Simulation summary

[DFT (PBEsol)] Na3Cu3Zn2NiO6 [P31m, no. 157]: unit cell volume (15 atoms) = 176.2 Å³
[r2SCAN meta-GGA] EuAl [Pmmn, no. 59]: unit cell volume (20 atoms) = 539.0 Å³, volume per atom = 26.95 Å³
[vdW-DF-cx] fluorite-type iron disilicide: unit cell volume (Z = 4) = 155.8 Å³, volume per atom = 12.98 Å³
[r2SCAN meta-GGA] Na2ZnPbSn4 [Cc, no. 9]: unit cell volume = 927.7 Å³, number of formula units Z = 4
[HSE12] V5Ag [P2/m, no. 10]: unit cell volume (Z = 1) = 82.04 Å³
[r2SCAN meta-GGA] CaAl2SiSn [P3m1, no. 156]: unit cell volume = 117.8 Å³, number of formula units Z = 1
[DFT (PBEsol)] InGaN2 [Cm, no. 8]: unit cell volume = 318.4 Å³, number of formula units Z = 6, volume per atom = 13.27 Å³
[SevenNet-l3i5 (machine-learned potential)] dimanganese antimonide [P4/nmm, no. 129] (remark: not the ground state): unit cell volume (6 atoms) = 99.75 Å³, volume per atom = 16.63 Å³
[r2SCAN meta-GGA] KNaMg2H6 [R32]: unit cell volume (hexagonal axes, 30 atoms) = 357.3 Å³
[r2SCAN meta-GGA] Co2OCl2 [Fddd, no. 70]: unit cell volume (Z = 8) = 635.6 Å³
[DFT-LDA] ScInS2 [R3m]: unit cell volume (hexagonal axes) = 248.6 Å³, number of atoms in the cell = 12
[DFT (PBEsol)] ScSbV2O8 [P2, no. 3]: unit cell volume (12 atoms) = 232.0 Å³
[MACE-MPA-0 (machine-learned potential)] Ba2Zn2SiSn [P-6m2, no. 187]: unit cell volume = 180.2 Å³, number of formula units Z = 1
[r²SCAN+rVV10] PbCu2GeS4 [P3121]: unit cell volume (24 atoms) = 488.2 Å³
[r2SCAN meta-GGA] Ra2AcBiO6 [R-3, no. 148]: unit cell volume (hexagonal axes) = 547.8 Å³, number of atoms in the cell = 30
[r²SCAN+rVV10] ordered GeTe0.5Se0.5 [R3m, no. 160]: unit cell volume (hexagonal axes) = 300.8 Å³, number of atoms in the cell = 12, volume per atom = 25.07 Å³